{"formula": "Cu1 O3 Y1", "sg": "No. 62", "case": "at 300 K", "xc": "DFT-r2SCAN", "a-axis phonon thermal conductivity κ_ph [W m⁻¹ K⁻¹]": 6.1, "lattice thermal conductivity along the b axis [W m⁻¹ K⁻¹]": 14, "lattice thermal conductivity κ_l in the c direction [W m⁻¹ K⁻¹]": 8.6}